compound; symmetry; case; theory; result
orthorhombic Na2VAs2; Ibam; -; r2SCAN meta-GGA; splitting between the top valence band and the next same-spin band 0.14 eV
Nb5Al3; Cmmm; on the lattice of Nb5In3; r2SCAN meta-GGA; lowest zone-center optical phonon frequency (negative if imaginary) 121.4 cm⁻¹
PdPtGe; F-43m; -; vdW-DF-cx; "N(E) within ~0.2 eV of E_F 0.502 states/eV per atom; average Fermi velocity 6.017 10⁵ m/s"
Ac2TeS2; P-3m1; -; r2SCAN+SOC; r2SCAN band gap with spin-orbit coupling 2.56 eV